Simulation summary

Calculations on the Pbcn W2C(101)/C2/m Ni3Sn4(20-1) interface with r2SCAN+rVV10 yield a work of separation of 3.26 J/m², a shortest distance across of 2.01 Å and a contact potential of 0.08 eV. With r2SCAN+rVV10, we obtain for Fm-3m BaTe(100) on Pnma Ca2Si(001) a work of separation of 0.648 J/m², a shortest distance across of 3.13 Å and an interface dipole of -0.171 eV.